Calculations on K6HgCl8 (potassium mercury chloride) in No. 225 with r2SCAN+rVV10 yield a total magnetic moment of 0.00 μB per formula unit. Calculations on Ba2La2TiNb2O12 in No. 148 with r2SCAN yield a magnetic moment of 0.00 μB/formula unit.